DFT results

## chalcopyrite silver aluminum diselenide
GGA-PBEsol results
unit cell volume: 385.2 Å³
number of formula units Z: 4
volume per atom: 24.08 Å³

## B20 PtAl
r²SCAN results
unit cell volume (8 atoms): 116.2 Å³
volume per atom: 14.52 Å³

## MoFe4 [I4/m]
GGA-PBEsol results
unit cell volume: 118.0 Å³
number of formula units Z: 2
volume per atom: 11.80 Å³

## Ti3C2Se2 [R-3m]
r²SCAN results
unit cell volume (hexagonal axes): 313.9 Å³
number of atoms in the cell: 21